PET-OMat-S (machine-learned potential) gives MoTa3Nb2C3 (P3m1) a unit-cell volume of 124.5 Å³ and a number of formula units Z of 1.

MS0 predicts that LaMnNbO6 (#149) has a unit cell volume of 117.8 Å³, a number of formula units Z of 1 and a volume per atom of 13.08 Å³.

PBEsol predicts that ThCu2H2 (#191) has a conventional cell volume of 59.47 Å³ and a number of formula units Z of 1.

r2SCAN predicts that Hf2N2S (P63/mmc) has a conventional cell volume of 140.9 Å³, a number of atoms in the cell of 10 and a volume per atom of 14.09 Å³.